Calculated properties

r²SCAN with spin–orbit coupling run on Fe₄Ni₃Pt₄ [Immm, no. 71] finished: spin magnetisation = 1.31 T
r²SCAN with spin–orbit coupling run on MnPt₅Bi [P4/mmm, no. 123] finished: spin magnetisation = 0.45 T
r²SCAN with spin–orbit coupling run on Fe7SnN2 [P4/mmm] finished: spin magnetisation = 1.81 T
r²SCAN with spin–orbit coupling run on Nb₂VCo₉ [P4/mmm, no. 123] finished: spin magnetisation = 0.46 T
r²SCAN with spin–orbit coupling run on Fe₃Pd₁₂Al [P4/mmm, no. 123] finished: spin magnetisation = 0.68 T
r²SCAN with spin–orbit coupling run on NbCrNi [Amm2, no. 38] finished: spin magnetisation = 0.14 T
r²SCAN with spin–orbit coupling run on ZrMn3B2 [P6/mmm] finished: spin magnetisation = 0.99 T
r²SCAN with spin–orbit coupling run on MnFe₄Zn [P3̄m1, no. 164] finished: spin magnetisation = 2.15 T
r²SCAN with spin–orbit coupling run on Mn₃Fe₅ [Cmmm, no. 65] finished: spin magnetisation = 1.88 T
r²SCAN with spin–orbit coupling run on Li₅VO(PO₄)₂ [Ibam, no. 72] finished: spin magnetisation = 0.14 T
r²SCAN with spin–orbit coupling run on Ti₄CoIn₃ [P4/mmm, no. 123] finished: spin magnetisation = 0.08 T
r²SCAN with spin–orbit coupling run on Co2NiSi2 [Pmma] finished: spin magnetisation = 0.07 T
r²SCAN with spin–orbit coupling run on TiMn [Pm3̄m, no. 221] finished: spin magnetisation = 0.40 T
r²SCAN with spin–orbit coupling run on MgMn₄S₈ [R3̄m, no. 166] finished: spin magnetisation = 0.20 T
r²SCAN with spin–orbit coupling run on HfVTe₄ [P2/m, no. 10] finished: spin magnetisation = 0.10 T
r²SCAN with spin–orbit coupling run on TiCo₂Pd [P4/mmm, no. 123] finished: spin magnetisation = 0.42 T
r²SCAN with spin–orbit coupling run on Hf₂NbFe [P4/mmm, no. 123] finished: spin magnetisation = 0.08 T
r²SCAN with spin–orbit coupling run on YScCr₂O₈ [F222, no. 22] finished: spin magnetisation = 0.16 T
r²SCAN with spin–orbit coupling run on V₈Cr₂Mn [C2/m, no. 12] finished: spin magnetisation = 0.16 T
r²SCAN with spin–orbit coupling run on Ni₄AuGa [C2/m, no. 12] finished: spin magnetisation = 0.25 T
r²SCAN with spin–orbit coupling run on Hf₃Fe₈Sn [R3m, no. 160] finished: spin magnetisation = 1.07 T
r²SCAN with spin–orbit coupling run on ScCrNbO6 [P-31c] finished: spin magnetisation = 0.23 T
r²SCAN with spin–orbit coupling run on CrMnAl₂ [P4mm, no. 99] finished: spin magnetisation = 0.16 T
r²SCAN with spin–orbit coupling run on Ni2Pd2Cu [Cmmm] finished: spin magnetisation = 0.34 T